First-principles data

- MoW6 (C2/m): r2SCAN meta-GGA conventional cell volume (Z = 2) 223.1 Å³, volume per atom 15.94 Å³
- Nb5In2 (C2/m): r2SCAN meta-GGA cell volume 266.1 Å³, number of atoms in the cell 14, volume per atom 19.01 Å³
- Pt4NbW3 (I4/mmm): optPBE-vdW conventional cell volume (Z = 2) 254.8 Å³
- Hf5ZrN6 (P-6m2): SevenNet-0 (machine-learned potential) unit-cell volume (12 atoms) 141.5 Å³
- Ba2CuHgO5 (P4/mmm): r2SCAN meta-GGA volume of the unit cell (9 atoms) 138.1 Å³
- RbInO2 (R-3m): DFT-LDA unit cell volume (hexagonal axes, 12 atoms) 178.3 Å³, volume per atom 14.85 Å³
- NaIrS2 (P-3m1): TM cell volume 70.66 Å³, number of atoms in the cell 4, volume per atom 17.67 Å³
- carbon dioxide-I: DFT-LDA conventional cell volume (12 atoms) 148.5 Å³, volume per atom 12.38 Å³
- Ag2HgGeO4 (Fmm2): r2SCAN meta-GGA conventional cell volume (Z = 4) 486.8 Å³, volume per atom 15.21 Å³
- Cu2GaTlS4 (I-42m): r2SCAN meta-GGA volume of the conventional unit cell (16 atoms) 325.4 Å³
- CdHgTe2 (R3m): Stillinger-Weber (force field) cell volume (hexagonal axes) 406.2 Å³, number of formula units Z 3, volume per atom 33.85 Å³
- ErFe4B (P6/mmm): r2SCAN meta-GGA volume of the unit cell 154.3 Å³, number of atoms in the cell 12, volume per atom 12.86 Å³
- HfTeS (C2/m): r2SCAN+rVV10 cell volume (Z = 4) 335.9 Å³, volume per atom 27.99 Å³
- WMoTe2 (P-6): r2SCAN+rVV10 conventional cell volume 326.3 Å³, number of formula units Z 3
- TiVO4 (Amm2): r2SCAN+U cell volume (12 atoms) 122.6 Å³
- Ta4Fe2N (Fd-3m): r2SCAN meta-GGA unit cell volume 1571 Å³, number of formula units Z 16